Computed values

HSE06 hybrid DFT predicts that Zr2Si3C5 (Imm2, #44) (cell parameters taken from Ti2Si3C5) has a theoretical lowest direct bandgap of 1.177 eV.